DFT results

We ran r²SCAN on intermetallic CaAu2In2 (Pnma) and found that its energy of formation is -0.6 eV per atom.
When KTlOsF6 (potassium thallium osmium fluoride) (C2) is calculated with r²SCAN, the effective density of valence states at 300 K is 8e+20 per cm³, the distance to the next valence band of its spin is 2.95 eV and the distance to the valence top of the other spin is 0.61 eV.
When a tellurium-for-arsenic substitution in MgAs2 (magnesium arsenide) (I4122) (under the most favorable growth conditions for the defect) is calculated with r2SCAN with HSE06 band edges, the formation energy with Fermi level at valence band top (charge +1) is 0.25 eV, the formation energy with Fermi level at valence band top (charge 0) is 1.61 eV, the formation energy with Fermi level at valence band top (charge -1) is 3.11 eV, the formation energy with Fermi level at valence band top (charge -2) is 5.14 eV and the formation energy with Fermi level at valence band top (charge -3) is 6.89 eV.
When CH4LaNaO7P2 (P21/c) is calculated with r2SCAN+rVV10, the distance to the next valence band is 0.00 eV.
We ran r2SCAN+rVV10 shifted to the HSE06 gap on Cs2AgVSe4 (cesium silver vanadium selenide) (Fddd) and found that its calculated onset above band gap is 0.24 eV, its onset of direct absorption at 10 per μm is 2.44 eV, its direct absorption at 589 nm is 0.00 per μm and its efficiency of an ideal solar cell 0.5 μm thick by direct absorption is 15.3 %.
We ran B1WC on MoSTe (R3m) (under biaxial strain of +1% in the (0001) plane) and found that its calculated smallest direct gap is 2.040 eV.
We ran r²SCAN on intermetallic Nb14RhSn (Cmmm) and found that its unscreened plasma energy of free electrons is 4.29 eV, its least unscreened plasma energy over polarisations is 3.42 eV, its lowest plasmon is 20.52 eV, its plasmonic quality −ε1/ε2 at 633 nm is 0.34, its sunlight absorbed by an opaque piece is 32 % and its daylight through a 10 nm film is 19 %.
When a vacant silicon site in Cu2MgSiS4 (I-42m) (under the most favorable growth conditions for the defect) is calculated with r2SCAN with HSE06 band edges, the formation energy with Fermi level at valence band top (charge +1) is 3.77 eV and the formation energy with Fermi level at valence band top (charge -4) is 11.52 eV.
We ran SevenNet-0 (machine-learned potential) on CuInAl3GaSe8 (R3m) and found that its lowest optical phonon at the zone centre (negative if imaginary) is 53.20 cm⁻¹.
When MgPt6Ga (P4/mmm) is calculated with LDA, the density of states within about 0.2 eV of the Fermi level is 0.672 states/eV per atom.
When Ca2CdNpO6 (calcium cadmium neptunium oxide) (R3) is calculated with HSE, the calculated band gap is 3.8 eV.
When Mg5ZnIn4 (P4/mmm) is calculated with r²SCAN, the permittivity at 633 nm (ε1) is -32 and the permittivity at 633 nm (ε2) is 29.
When ZrMo2O8 (zirconium molybdate) (P-3m1) is calculated with r2SCAN+rVV10 and r2SCAN, the electron Frohlich coupling is 2.50, the electron polaron binding is 191 meV, the electron polaron mass is 1.8 m_e, the hole Frohlich coupling is 4.72, the hole polaron binding is 377 meV and the mean longitudinal polar phonon is 75 meV.
We ran r²SCAN on Ti4NbBi4 (I4/m) and found that its plasma frequency is 2.40 eV, its rms Fermi velocity is 2.81 ×10⁵ m/s, its resistivity times mean free path is 26.4 ×10⁻¹⁶ Ω m², its lowest plasma frequency is 1.91 eV, its highest plasma frequency is 3.16 eV and its resistivity times mean free path along best axis is 17.7 ×10⁻¹⁶ Ω m².
When intermetallic CaAgIn2 (Cmcm) is calculated with HSE, the energy of formation is -0.4 eV per atom.
When a chromium-for-indium substitution in glassy In–Ga–Zn–O (14.3 at.% In, 14.3 at.% Ga, 14.3 at.% Zn and 57.1 at.% O) (site-averaged) is calculated with HSE (remark: this method failed its lab check; a learned potential made the glass; often metastable), the transition level above valence band (0/-1) is 3.59 eV and the transition level below conduction band (0/-1) is -0.86 eV.
We ran r²SCAN on Hf4GaC2Te (P-6m2) and found that its states at the Fermi level per eV per atom of its element (Hf 5d) is 0.27, its states at the Fermi level per eV per atom of its element (Ga 4s) is 0.019, its states at the Fermi level per eV per atom of its element (Ga 4p) is 0.13, its states at the Fermi level per eV per atom of its element (C 2p) is 0.032, its states at the Fermi level per eV per atom of its element (Te 5s) is 0.004 and its states at the Fermi level per eV per atom of its element (Te 5p) is 0.14.
We ran r²SCAN on AgCuS4 (P2/c) and found that its interband ε2 (0.5 eV) is 9.0, its interband ε2 (0.75 eV) is 32, its interband ε2 (1 eV) is 22, its interband ε2 (1.25 eV) is 17, its interband ε2 (1.5 eV) is 15 and its interband ε2 (2 eV) is 4.4.
When K2CuBr2Cl2 (Cmmm) is calculated with HSE, the sizes of the largest moments within atomic spheres (Cu) is 0.58 μB.
When PdAlO2 (palladium aluminum oxide) (R-3m) is calculated with r²SCAN (remark: metallic, and in good metals electrons carry most of the heat), the electronic thermal conductivity by Wiedemann Franz at 300 K is 180 W/(m K), the bulk over shear modulus is 2.01, the longitudinal sound speed is 7.21 km/s, the transverse sound speed is 3.94 km/s, the mean sound speed is 4.40 km/s, the Debye temperature is 601 K and the minimum lattice thermal conductivity is 1.8 W/(m K).
We ran r²SCAN on titanite (calcium titanium silicate) (C2/c) and found that its calculated Kane energy of the transition across the least direct gap is 0.00 eV.
We ran r²SCAN on intermetallic Y3Mg3AuZn2 (P-62m) and found that its wavelength (dip in reflectance) is 450 nm and its reflectance (dip in reflectance) is 52 %.
We ran r²SCAN on a random alloy of V0.25Sc0.75B2 (P6/mmm) and found that its volume is 9 Å³ per atom.
We ran r²SCAN on SbAsO4 (C2/c) and found that its calculated least direct gap is 3.29 eV and its calculated band gap with spin-orbit coupling is 3.15 eV.
When a (100)-oriented surface of intermetallic MgY2Cu2 (P4/mbm) (11.4 Å thick film) is calculated with GGA-PBEsol, the work function is 3.2 eV.
When n-type carriers in La2Zr2O7 (lanthanum zirconate) (Cmc21) is calculated with HSE06 with spin–orbit coupling, the highest power factor over relaxation time (300 K) is 5.7 ×10¹⁰ W/(m K² s), the highest power factor over relaxation time (600 K) is 11 ×10¹⁰ W/(m K² s) and the highest power factor over relaxation time (900 K) is 15 ×10¹⁰ W/(m K² s).
We ran r2SCAN and HSE06 on Gd3AlO6 (gadolinium aluminum oxide) (Cmc21) and found that its highest polar longitudinal frequency is 790 cm-1.
We ran OFR2 on AgAuTe4 (P2/c) and found that its elastic constant C33 is 87.0 GPa, its elastic constant C44 is 17.3 GPa and its elastic constant C66 is 29.0 GPa.
We ran r2SCAN+rVV10 on Ba2RhSbN (P4/mmm) and found that its reflectance (450 nm) is 35 %, its reflectance (550 nm) is 44 %, its reflectance (633 nm) is 46 % and its reflectance (650 nm) is 46 %.
When Y2RhSb (yttrium rhodium antimonide) (Amm2) is calculated with r²SCAN, the field gradient Vzz (Rh) is 7.57 ×10²¹ V/m², the field gradient's asymmetry (Rh) is 0.09, the field gradient Vzz (Sb) is -7.98 ×10²¹ V/m², the field gradient's asymmetry (Sb) is 0.02, the quadrupole coupling size (Sb) is 105 MHz and the highest NQR line (Sb) is 31.4 MHz.
When C14H16N6O4 (P21) is calculated with r2SCAN+rVV10, the distance to the next valence band is 0.00 eV.
When LaSn2Te4 (lanthanum tin telluride) (Cmcm) is calculated with r2SCAN+rVV10, the interband ε2 (3 eV) is 21 and the interband ε2 (5 eV) is 5.8.